DFT results

With r²SCAN, we obtain for PdCuAuIn (Pmmm) a conventional cell volume of 64.27 Å³ and a number of formula units Z of 1. With HSE, we obtain for Cl₃IPdRb₂ (Amm2) a conventional cell volume of 508.9 Å³, a number of formula units Z of 2 and a volume per atom of 36.35 Å³.